Simulation summary

BiRu₂AsO₆ (space group R3, no. 146) | rev-vdW-DF2 | unit cell volume (hexagonal axes): 361.6 Å³ | number of formula units Z: 3
ordered Al₀.₅Ga₀.₅N (space group R3̄m, no. 166) | DFT (PBEsol) | unit cell volume (hexagonal axes): 106.2 Å³ | number of atoms in the cell: 12
PtFeNi₆ (space group Fm3̄m, no. 225) | EAM (force field) | unit cell volume: 354.2 Å³ | number of formula units Z: 4 | volume per atom: 11.07 Å³
Gd₂SeP (space group R3̄m, no. 166) | SevenNet-l3i5 (machine-learned potential) | unit cell volume (hexagonal axes): 293.4 Å³ | number of formula units Z: 3 | volume per atom: 24.45 Å³
Ba₄SbS₂ (space group Cmcm, no. 63) | r2SCAN+rVV10 | conventional cell volume (28 atoms): 1073 Å³
YAgCuSn (space group F4̄3m, no. 216) | optPBE-vdW | cell volume V (Z = 4): 326.7 Å³
wurtzite ZnTe (space group P63mc) | AM05 | unit-cell volume: 112.9 Å³ | number of atoms in the cell: 4 | volume per atom: 28.24 Å³
Rh₃Co₇ (space group Amm2, no. 38) | SevenNet-l3i5 (machine-learned potential) | volume of the conventional unit cell: 238.6 Å³ | number of formula units Z: 2 | volume per atom: 11.93 Å³
VW₃S₇Se (space group P3m1, no. 156) | rev-vdW-DF2 | cell volume: 216.7 Å³ | number of formula units Z: 1
Ta₂Ag (space group Fmmm, no. 69) | PET-MAD-S 1.6 (machine-learned potential) (remark: doubtful: it relaxed to a cell whose proportions differ from the given one's by over 8%) | unit cell volume: 212.4 Å³ | number of atoms in the cell: 12
InAu₇Ge₂ (space group I4/mmm, no. 139) | MACE-MPA-0 (machine-learned potential) | unit cell volume: 395.2 Å³ | number of formula units Z: 2 | volume per atom: 19.76 Å³
Ni₉ZnSn₂ (space group P4/mmm, no. 123) | DFT (r2SCAN) | unit-cell volume: 144.6 Å³ | number of formula units Z: 1
CaPdGa₆ (space group P4/mmm, no. 123) | DFT (r2SCAN) | conventional cell volume (Z = 1): 150.2 Å³
Co₃InAl₂ (space group P4/mmm, no. 123) | DFT (PBEsol) | conventional cell volume (6 atoms): 74.15 Å³
BiSb₃S₄Te₂ (space group Cm, no. 8) | HSE06+D3(BJ) | conventional cell volume (Z = 2): 514.4 Å³
Heusler Co₂MnGa | SevenNet-l3i5 (machine-learned potential) | volume of the unit cell: 187.0 Å³ | number of formula units Z: 4
Ti2Mo13 (space group P-1) | DFT (r2SCAN) | unit cell volume (15 atoms): 234.1 Å³
PbBrCl (lead bromide chloride) (space group Cmmm, no. 65) | DFT (r2SCAN) | cell volume (Z = 4): 431.6 Å³
SrSnS₂ (space group Pm, no. 6) | DFT (PBEsol) | volume of the conventional unit cell (Z = 1): 102.3 Å³
Zn₂ZrTiN₄ (space group P2/m, no. 10) | DFT (PBEsol) | volume of the conventional unit cell: 83.31 Å³ | number of formula units Z: 1
CuAgSe₃ (space group C2, no. 5) | DFT (r2SCAN) | conventional cell volume: 433.7 Å³ | number of formula units Z: 4
MgPd₃PbSe₂ (space group R3̄m, no. 166) | DFT (r2SCAN) | cell volume (hexagonal axes): 425.7 Å³ | number of atoms in the cell: 21
Sn₂S₃Se (space group P3m1, no. 156) | PBE+D3(BJ) | unit cell volume: 280.3 Å³ | number of formula units Z: 2 | volume per atom: 23.36 Å³
C₁₀H₁₆F₆N₁₀O₂Si (space group P1̄, no. 2) | r2SCAN+rVV10 | cell volume (Z = 1): 400.1 Å³